Simulation summary

K4BaTe3 [I4/mcm] was studied in PBE, where its volume of the unit cell equals 1314 Å³ and its number of atoms in the cell equals 32.